Calculated properties

When Sr5Mg2Sb5F (space group Cmcm, no. 63) is calculated with r2SCAN+rVV10, the volume is 30.1 Å³/atom.

When Zr9Re4P (space group P6_3/mmc, no. 194) is calculated with r²SCAN, the states at the Fermi level per eV per atom of its element (Zr 4d) is 1.01, the states at the Fermi level per eV per atom of its element (Re 5d) is 0.54 and the states at the Fermi level per eV per atom of its element (P 3p) is 0.067.

We ran r2SCAN+rVV10 on Ag3TiSe4 (space group P-43m) and found that its colour CIELAB (L*) is 53, its colour CIELAB (a*) is -8, its colour CIELAB (b*) is -10 and its colour CIELAB (C*) is 13.

When AuLiCuPSe4 (space group I-4, no. 82) (+1% uniaxial strain along [001]) is calculated with r²SCAN (remark: without LO-TO splitting), the highest zone-center phonon is 384 cm-1.

We ran r²SCAN on CsTi3O(PO4)(P2O7)2 (space group Cm, no. 8) and found that its formation energy is -2.75 eV/atom.

We ran r²SCAN on NaZnZr2F11 (space group C2/m) and found that its nearest neighbours (Zr–F) is 1.95 Å, its nearest neighbours (Zn–F) is 2.01 Å and its nearest neighbours (Na–F) is 2.20 Å.

We ran r²SCAN on Zr6C5O (space group C2/m, no. 12) and found that its mean Bader charge (Zr) is 2.00 e, its mean Bader charge (C) is -2.10 e and its mean Bader charge (O) is -1.48 e.

We ran PET-OMAD-S (machine-learned potential) on Li2GeSe2Te (space group Imm2, no. 44) and found that its lowest optical phonon at the zone centre (negative if imaginary) is 52.52 cm⁻¹.

We ran r²SCAN on 3R-AgInO2 and found that its mean linear thermal expansion at 300 K is 6.3 ppm/K, its mean linear thermal expansion from 300 to 1000 K is 7.5 ppm/K, its fully quasi harmonic thermal expansion at 300 K is 6.5 ppm/K, its mean Gruneisen parameter at 300 K is 0.98, its thermal pressure at 300 K is 2.3 MPa/K and its zero point swelling is 0.63 % of volume.

We ran SevenNet-l3i5 (machine-learned potential) on Ti2FeIrCo2Al2 (space group P-4m2, no. 115) and found that its formation energy is -0.75 eV/atom.

We ran r²SCAN on TiFe6Si5 (space group Immm, no. 71) and found that its plasma frequency is 0.63 eV, its rms Fermi velocity is 2.30 ×10⁵ m/s, its resistivity times mean free path is 425 ×10⁻¹⁶ Ω m², its lowest plasma frequency is 0.34 eV, its highest plasma frequency is 0.74 eV and its resistivity times mean free path along best axis is 336 ×10⁻¹⁶ Ω m².

We ran DSH on C16H4F10N4 (space group P-1, no. 2) (at 1 GPa) and found that its calculated smallest direct gap is 5.092 eV.